Simulation summary

We ran r²SCAN on Ni1 P1 Sm1 (P63/mmc) and found that its modulus of rigidity is 62 GPa and its Young modulus is 159 GPa.